| crystal | symmetry | theory | result |
|---|---|---|---|
| Os2B | P63/mmc, hexagonal | GGA-PBEsol | unit cell volume 69.00 Å³; number of formula units Z 2 |
| Zr2CN | Fmmm | DFT-LDA | unit cell volume (Z = 16) 776.8 Å³ |
| TaNbWC3 | I4mm, tetragonal | DFT-LDA | unit cell volume 125.8 Å³; number of formula units Z 2 |
| C23H19N3S2 | C2, monoclinic | r2SCAN+rVV10 | unit cell volume 917.4 Å³; number of formula units Z 2 |
| Ti2PtCu | P21/m, monoclinic | r²SCAN | unit cell volume (8 atoms) 118.5 Å³; volume per atom 14.81 Å³ |
| MgCd4O5 | I-4, tetragonal | PET-OMAD-S+D3(BJ) (machine-learned potential) | unit cell volume 298.2 Å³; number of formula units Z 2 |
| Ru2GeSi | Pmma | r²SCAN | unit cell volume 104.1 Å³; number of atoms in the cell 8; volume per atom 13.01 Å³ |
| YNbSe4 | P-6m2, hexagonal | optB88-vdW | unit cell volume 153.1 Å³; number of atoms in the cell 6 |
| MgY3C | Pm-3m, cubic | AM05 | unit cell volume 120.2 Å³; number of formula units Z 1 |
| Zr | Ibam | GGA-PBE | unit cell volume (12 atoms) 281.1 Å³ |
| HgZn4Te5 | R3m, rhombohedral | DFT-LDA | unit cell volume (hexagonal axes) 857.9 Å³; number of formula units Z 3 |
| CaHgBr2 | R-3m, rhombohedral | PET-OMat-S (machine-learned potential) | unit cell volume (hexagonal axes) 499.2 Å³; number of atoms in the cell 12 |